Computed values

Within PBEsol, Be2CdZn3Te6 in P3m1 (+1.5% shear strain between [1-100] and [11-20]) is found to have a minimum optical phonon frequency ω_min at the Γ point (imaginary modes negative) of 24.54 1/cm.
orthorhombic YFO in Pnma was studied in r2SCAN+D3, where its formation energy from the elements equals -2.85 eV atom⁻¹.
Within the study of adsorption in HSE06 (starting from r2SCAN's structures), the (011) surface of LiTaO3 in Pnma is found to have an E_ads of CO (HSE06) of -0.32 eV.
Within r2SCAN, pyrope garnet Mg3Al2Si3O12 (at 600 K) is found to have a frequency at 50% cumulative lattice thermal conductivity of 144 1/cm and a frequency at 90% cumulative lattice thermal conductivity of 570 1/cm.
Li2SeO4·H2O in P21 was studied in r2SCAN, where its elastic stiffness constant C44 equals 26.4 GPa, its elastic stiffness constant C55 equals 15.2 GPa, its elastic stiffness constant C66 equals 14.5 GPa, its elastic stiffness constant C15 equals -2.7 GPa, its elastic stiffness constant C25 equals 1.6 GPa and its elastic stiffness constant C35 equals 1.7 GPa.
Within AFQMC on cohesion (with the RPA's size correction), Tl2TeBr4 in I4/mmm is found to have an AFQMC cohesive energy of 2.51 eV atom⁻¹ and a relative correlation contribution to the cohesive energy of 54.4 %.
Ba2LaSbO6 in Fm-3m was studied in r2SCAN, where its highest nuclear quadrupole resonance frequency of oxygen equals 0.998 MHz.
MgLaCu2Zn2 in P-3m1 was studied in SevenNet-0 (machine-learned potential), where its mean atomic volume equals 18.8 Å³ per atom.
Within r2SCAN, MnNiGa2 in P4/mmm is found to have a calculated VBM–CBM gap of 0.00 eV.
KCdAs in P4/nmm (at 300 K) was studied in r2SCAN+rVV10, where its heat-carrier mean free path (median) equals 21 nm, its median velocity of the phonons responsible for heat conduction equals 1.7 km s⁻¹ and its τ_median of heat-conducting phonons equals 10 ps.
Within PBEsol, Ba2Sc2O5 in P4/mmm (at 9 GPa) is found to have a minimum optical phonon frequency ω_min at the Γ point (imaginary modes negative) of 94.52 1/cm.
Within r2SCAN with HSE06 band edges, N-terminated diamond (100) with a Rh overlayer (remark: this method failed its lab check) is found to have a Schottky barrier Φn of 2.93 eV and a Schottky barrier Φp of 2.36 eV.